formula & space group & case & theory & remark & result \\
\hline
Sc4Rh2PdGa & R-3m & - & r2SCAN & - & formation energy -0.89 eV atom⁻¹ \\
C1 Sc2 Zn1 Zr1 & No. 123 & - & HSE06 & - & computed VBM–CBM gap 0.00 eV \\
terbium phosphide & No. 225 & - & r2SCAN & - & second-order elastic constant C$_{11}$ 216 GPa; second-order elastic constant C$_{12}$ 28.8 GPa; second-order elastic constant C$_{44}$ 50.8 GPa \\
As2 S1 Se2 & No. 12 & interstitial H atom (H$_{\mathrm{i}}$), in the growth that favours it most & r²SCAN+rVV10 with HSE06 band edges & - & formation energy (charge +1, Fermi level at VBM) 0.54 eV; formation energy (charge 0, Fermi level at VBM) 1.63 eV; formation energy (charge -1, Fermi level at VBM) 2.21 eV \\
zinc blende ZnSe & No. 216 & native Se interstitial (Se$_{\mathrm{i}}$) & r²SCAN with HSE06 band edges & - & number of unpaired electrons in the +1 charge state 1; number of unpaired electrons in the 0 charge state 0.00 \\
Ba1 Pt10 Y1 & No. 47 & - & r2SCAN & - & volume per atom 18.7 Å^3/atom \\
CuAu$_{3}$(110) with a NiAl(110) overlayer & - & - & r²SCAN+rVV10 & - & ideal work of separation 3.09 J m⁻²; minimum atom–atom distance between film and substrate 2.62 Å; contact potential -0.242 eV \\
Ba1 O8 P2 Zr1 & No. 164 & - & BEEF-vdW & - & volume per atom 15.7 Å^3/atom \\
Sb1 Sc2 Se1 & No. 166 & - & HSE06 & - & DOS within ~0.2 eV of E$_{F}$ 0.370 states/eV per atom; mean magnitude of the group velocity on the Fermi surface 6.174 10⁵ m/s \\
Ge1 Hg1 O6 Te1 & No. 149 & - & HSE06 & - & computed VBM–CBM gap 2.35 eV \\
Al3 As1 B1 P3 & No. 25 & +1.5% biaxial strain in the (001) plane & r2SCAN & - & lowest zone-center optical phonon frequency (negative if imaginary) 105.2 cm-1 \\
Ba2 Ir1 Rh1 Sn4 & No. 38 & - & r2SCAN & - & reflectance trough wavelength 560 nm; reflectance at the local minimum of the reflection spectrum 37 % \\
C1 N1 Rb1 & No. 59 & on the lattice of KCN & PBEsol & - & computed minimum direct band gap 5.023 eV \\
amorphous SiO$_{2}$/Bi$_{3}$Ru interface & - & - & r2SCAN & a learned potential made the glass & effective work function (EWF) 4.09 eV; work function of the metal surface exposed by separating the interface 4.04 eV; unrelaxed work of separation 0.051 J m⁻² \\
Ca1 Se2 Y1 & No. 166 & - & HSE12s+SOC & - & DOS within ~0.2 eV of E$_{F}$ 0.330 states/eV per atom; mean magnitude of the group velocity on the Fermi surface 6.949 10⁵ m/s \\
Cu2 O3 Zn1 & No. 59 & - & r2SCAN & - & second-order elastic constant C$_{44}$ 26.0 GPa; second-order elastic constant C$_{55}$ 50.9 GPa; second-order elastic constant C$_{66}$ 83.4 GPa \\
MgZn3Se4 & Cm & Cm order with 42% unlike pairs & PBEsol & - & volume per atom 23.3 Å^3/atom \\
lutetium tantalate & No. 88 & - & r2SCAN & - & distance between the nearest tantalum and oxygen atoms 1.88 Å; distance between the nearest lutetium and oxygen atoms 2.29 Å \\
Ag1 Al1 Cd2 Te4 & No. 121 & vacancy on the Ag sublattice (V$_{\mathrm{Ag}}$), in the growth that favours it most & r²SCAN+rVV10 with HSE06 band edges & - & formation energy (charge 0, Fermi level at VBM) 0.92 eV; formation energy (charge -1, Fermi level at VBM) 0.97 eV \\
Cu6 Y2 Zr1 & No. 191 & - & r2SCAN & metallic, and in good metals electrons carry most of the heat & K/G 4.34; longitudinal sound velocity v$_{L}$ 4.26 km/s; transverse sound velocity 1.79 km/s; average elastic wave velocity v$_{m}$ 2.02 km/s; Debye temperature 234 K; minimum lattice contribution to the thermal conductivity 0.66 W m-1 K-1 \\
B1 Cs1 Na2 O3 & No. 59 & - & r2SCAN & - & Bader partial charge averaged over Cs sites 0.80 e; Bader partial charge averaged over Na sites 0.87 e; Bader partial charge averaged over B sites 2.37 e; Bader partial charge averaged over O sites -1.64 e \\
NaHoNiWO6 & P21 & - & r²SCAN+U & - & distance between the nearest tungsten and oxygen atoms 1.81 Å; distance between the nearest nickel and oxygen atoms 2.05 Å; distance between the nearest holmium and oxygen atoms 2.23 Å; distance between the nearest sodium and oxygen atoms 2.28 Å \\
C1 Ge1 Si3 Sn5 & No. 8 & -4.5% biaxial strain in the (001) plane, other dimensions held & LDA & - & DOS within ~0.2 eV of E$_{F}$ 0.063 states/eV per atom; strain energy per atom 55.97 meV atom⁻¹; avg. in-plane stress (+ = tension) -9.228 GPa \\
Y2MgRh5B2 & P4/mbm & - & r2SCAN & - & g(E$_{F}$) 0.38 per eV per atom \\